Ni2PdO3 (nickel palladium oxide) [No. 164] by r2SCAN linear response, Monte Carlo → Néel temperature by linear response 576 K